DFT results

When Cr5Al2CN2 (R-3m) (antiferromagnetic order between adjacent (11-20) planes) is calculated with GAM, the electronic density of states near the Fermi level (within about 0.4 eV) is 0.686 states/eV per atom and the largest atomic spin magnetic moment is 2.497 Bohr magnetons.
We ran DFT (PBEsol) on an Al substitutional on Ge (4-fold site) in Y2Co4GaGe3 (C222) (1 out of 9) and found that its electronic density of states near the Fermi level (within about 0.4 eV) is 0.780 states/eV per atom.
We ran DFT (PBEsol) on Ca2InGa3Al4 (P-4m2) and found that its electronic density of states near the Fermi level (within about 0.4 eV) is 0.301 states/eV per atom.
When Pd2AgZn (P-1) is calculated with SG4, the electronic density of states near the Fermi level (within about 0.4 eV) is 0.453 states/eV per atom.
We ran optB88-vdW on CuCoNiS4 (Imma) and found that its electronic density of states near the Fermi level (within about 0.4 eV) is 0.453 states/eV per atom.
We ran hybrid DFT (HSE06) on a Bi substitutional on Ru in WC-type ruthenium monoboride (1 out of 18) and found that its electronic density of states near the Fermi level (within about 0.4 eV) is 0.212 states/eV per atom.
We ran DFT (LDA) on TiPo (P6_3/mmc) and found that its electronic density of states near the Fermi level (within about 0.4 eV) is 0.894 states/eV per atom.
We ran hybrid DFT (HSE06) on the neutral Rh vacancy in Ru3RhAl4 (I4/mmm) (40-atom supercell) and found that its electronic density of states near the Fermi level (within about 0.4 eV) is 0.386 states/eV per atom.
When Si substituting for Co in delafossite PdCoO2 (R-3m) (1 in 7) is calculated with r²SCAN+rVV10, the electronic density of states near the Fermi level (within about 0.4 eV) is 0.310 states/eV per atom.
We ran rMS-RPBEl on Ru3Sn2S2 (R-3m) and found that its electronic density of states near the Fermi level (within about 0.4 eV) is 0.952 states/eV per atom.